## rock-salt SnSe
HSEsol results
net spin moment: 0.00 Bohr magnetons per atom

## YCo2Rh2B4 in P42mc
r2SCAN meta-GGA results
net spin moment: 0.00 Bohr magnetons per atom

## Mo$_{3}$WCr$_{2}$Pd$_{2}$N$_{2}$ in Fmmm
OFR2 results
net spin moment: 0.24 Bohr magnetons per atom

## Pu7AsBr12 in R-3
r²SCAN+U results
net spin moment: 2.05 Bohr magnetons per atom

## Sc$_{8}$CS$_{4}$ in R$\bar{3}$m
r2SCAN meta-GGA results
net spin moment: 0.00 Bohr magnetons per atom

## KGd(CO$_{3}$)$_{2}$ in C2/c
r2SCAN meta-GGA results
net spin moment: 0.00 Bohr magnetons per atom

## CaRuO3 in Cmcm
r2SCAN meta-GGA results
net spin moment: 0.00 Bohr magnetons per atom

## Cs$_{2}$Tl$_{3}$OsO$_{6}$ in C2/m
r2SCAN meta-GGA results
net spin moment: 0.08 Bohr magnetons per atom

## NaYb$_{2}$OsO$_{6}$ in Pmn2$_{1}$
r2SCAN meta-GGA results
net spin moment: 0.10 Bohr magnetons per atom

## Hf$_{4}$TaFe$_{5}$ in P4/mmm
r2SCAN meta-GGA results
net spin moment: 0.00 Bohr magnetons per atom

## Cs$_{2}$PuCl$_{6}$ in P$\bar{3}$m1
r²SCAN+U results
net spin moment: 0.44 Bohr magnetons per atom

## CsInVBr$_{6}$ in P312
r²SCAN+U+rVV10 results
net spin moment: 0.00 Bohr magnetons per atom

## CaCuF$_{6}$ in R$\bar{3}$
r²SCAN+D3(BJ)-ATM results
net spin moment: 0.12 Bohr magnetons per atom

## RhBO$_{3}$ in R$\bar{3}$c
r2SCAN meta-GGA results
net spin moment: 0.00 Bohr magnetons per atom

## SrCa4Zn2 in P21/m
r2SCAN meta-GGA results
net spin moment: 0.05 Bohr magnetons per atom

## GdLuTi$_{4}$Ir$_{4}$ in P4/mmm, 1/1 superlattice
DFT (PBEsol) results
net spin moment: 0.75 Bohr magnetons per atom

## Ti$_{4}$IrPt$_{3}$Ge$_{4}$ in P$\bar{4}$3m
r2SCAN meta-GGA results
net spin moment: 0.00 Bohr magnetons per atom

## Sr$_{2}$YCu$_{2}$NbO$_{8}$ in P4/mmm
r2SCAN meta-GGA results
net spin moment: 0.00 Bohr magnetons per atom

## LiLu$_{2}$RuO$_{6}$ in P2$_{1}$/c, using the LiLa$_{2}$RuO$_{6}$ cell parameters
DFT (PBEsol) results
net spin moment: 0.30 Bohr magnetons per atom

## MnSbSe$_{2}$I in C2/m
r²SCAN+rVV10 results
net spin moment: 0.00 Bohr magnetons per atom

## Fe$_{3}$O$_{4}$ in P2/m
r²SCAN+U results
net spin moment: 0.00 Bohr magnetons per atom
expt.: Fe3O4 (Fd-3m): saturation moment per atom 0.586 μB (approximate)

## Gd$_{2}$SbO$_{2}$ in Cmce
r2SCAN meta-GGA results
net spin moment: 0.00 Bohr magnetons per atom

## SnGe$_{2}$Si in R$\bar{3}$m
r2SCAN meta-GGA results
net spin moment: 0.00 Bohr magnetons per atom

## CrFe$_{4}$Ir in F$\bar{4}$3m
r2SCAN meta-GGA results
net spin moment: 1.26 Bohr magnetons per atom